First-principles data

compound  space group  method  remark  result
Sr2ZnReO6  I4/m  r2SCAN meta-GGA  -  total magnetic moment 1.0 μB per formula unit
Ba₅Cd₂O₂Sb₄  C2/m  DFT (PBE)  -  net magnetic moment 0.00 μB/formula unit
MnFe6Pt  P4/mmm  DFT (PBEsol)  doubtful; another spin order may be lower  total magnetic moment 4.64 μB/formula unit
CS₂Ta₂  R3̄m  DFT-LDA  -  total magnetic moment per formula unit 0.00 μB
Hf₃S₄  Amm2  r2SCAN meta-GGA  -  total spin moment 0.00 μB/formula unit
YTiO3  R3c  PBEsol+SOC  -  magnetic moment per formula unit 1.00 μB
MoSe₂Te₂V  P6̄m2  r2SCAN+rVV10  another spin order may be lower  net magnetic moment 1.00 μB per formula unit
F₄NiSr  Cmcm  SOGGA  other calculations of this phase find no net moment  total spin moment 2.00 μB/formula unit
alpha-Cl₂Mg  -  r2SCAN+rVV10  -  magnetic moment per formula unit 0.00 μB
FeAl2S4  I-4  r2SCAN meta-GGA  -  net moment per formula unit 0.00 μB
Fe₅Si₃  Im3̄m  DFT (PBEsol)  -  total magnetic moment 3.79 μB per formula unit
CuFe₃  Pm3̄m  r2SCAN meta-GGA  -  magnetic moment 8.4 μB per formula unit
Ce4PAt5  C2/m  r2SCAN+rVV10  -  net magnetic moment 0.00 μB/formula unit
AgAl₂Co₆  Fmmm  HSE12s  another spin order may be lower  magnetic moment per formula unit 11.50 μB
Ag₇Al₇Te₃₂Tl₂Zn₁₆  P4̄2m  HSE06 hybrid DFT  -  net magnetic moment 0.00 μB per formula unit
In3AlSe5S  P1  r2SCAN+rVV10  -  total spin moment per formula unit 0.00 μB